First-principles data

Pd4Se in Fdd2 by r2SCAN meta-GGA => Pd 4d PDOS per atom integrated over occupied states 9.3, centroid of the occupied Pd 4d PDOS (E_F = 0) -2.53 eV, Se 4p PDOS per atom integrated over occupied states 4.1, centroid of the occupied Se 4p PDOS (E_F = 0) -5.77 eV
V₆BaK₄O₁₈ in R3c by r2SCAN meta-GGA => O 2p PDOS per atom integrated over occupied states 4.8, O 2p-band center vs. VBM (occupied states) -1.76 eV
AlInMgO₄ in P4₁22 by r2SCAN meta-GGA => O 2p PDOS per atom integrated over occupied states 5.2, O 2p-band center vs. VBM (occupied states) -2.23 eV
IrHgTlF₆ in P3̄1c by r2SCAN meta-GGA => Tl 6s PDOS per atom integrated over occupied states 1.9, Tl 6s-band center vs. VBM (occupied states) -3.26 eV, Tl 6p PDOS per atom integrated over occupied states 0.3, Tl 6p-band center vs. VBM (occupied states) -5.21 eV, Hg 5d PDOS per atom integrated over occupied states 9.9, Hg 5d-band center vs. VBM (occupied states) -6.00 eV